First-principles data

Within DFT (r2SCAN), Mn3SiN (Cmcm, no. 63) is found to have a largest magnetic moment from the spin density integrated over an atomic sphere of 2.82 μ_B.
ZnCoTeO6 (P-31c) was studied in r2SCAN+U, where its largest magnetic moment from the spin density integrated over an atomic sphere equals 0.96 μ_B.
SrPdF5 (C2/c) was studied in DFT (r2SCAN), where its largest magnetic moment from the spin density integrated over an atomic sphere equals 0.49 μ_B, its avg. spin splitting (VBM − 1 eV to VBM) equals 0.005 eV, its splitting between spin-up and spin-down bands averaged over the bottom 1 eV of empty states equals 0.002 eV and its ΔE (lowest non-altermagnetic order minus lowest altermagnetic order) equals -0.1 meV per magnetic atom.
Within r2SCAN+rVV10, C10H12MnN2O6 (C2/c, no. 15) is found to have a largest magnetic moment from the spin density integrated over an atomic sphere of 4.23 μ_B.